Calculated properties

r2SCAN+rVV10, from the elastic constants gives Hg4CdSe4S (I-4m2) a longitudinal sound speed of a polycrystal of 3.09 km/s, a shear sound speed of a polycrystal of 1.31 km/s and a Debye temperature from the elastic constants of 142 K.